ZrCo [Cmcm] | r²SCAN+SOC | orbital moment of Zr for a-axis magnetisation: 0.000 Bohr magnetons | orbital moment of Co for a-axis magnetisation: 0.039 Bohr magnetons | m_orb(Co) for M ∥ b: 0.046 Bohr magnetons